First-principles data

crystal, space group, method, plasma frequency [eV], rms Fermi velocity [×10⁵ m/s], resistivity times mean free path [×10⁻¹⁶ Ω m²]
cubic HfTaMoIr, F-43m, r²SCAN, 3.15, 5.75, 30.3